We ran PET-OMat-S (machine-learned potential) on I6InNa2Sc (R3) and found that its cell volume V (hexagonal axes, 30 atoms) is 1228 Å³.
When BaGd2ZnO5 (Pnma) is calculated with B3LYP, the volume of the unit cell is 532.4 Å³ and the number of formula units Z is 4.
We ran HSE06+D3 on AsSSi (Pnna) and found that its unit cell volume is 517.9 Å³, its number of atoms in the cell is 24 and its volume per atom is 21.58 Å³.
We ran PET-OMat-S (machine-learned potential) on MnSnF6 (R-3) (remark: not the ground state) and found that its volume of the unit cell (hexagonal axes, 24 atoms) is 385.7 Å³ and its volume per atom is 16.07 Å³.
When FeO5Y2 (Pnma) is calculated with r²SCAN+U, the unit cell volume is 422.4 Å³ and the number of atoms in the cell is 32.
We ran PBEsol on CdN2Si (R3m) and found that its conventional cell volume (hexagonal axes) is 145.2 Å³ and its number of atoms in the cell is 12.
We ran PBEsol on GdNi5 (P6/mmm) and found that its unit cell volume is 78.67 Å³, its number of atoms in the cell is 6 and its volume per atom is 13.11 Å³.
When CuGa3P2Te2 (P-4m2) is calculated with r2SCAN, the unit cell volume is 188.5 Å³ and the number of atoms in the cell is 8.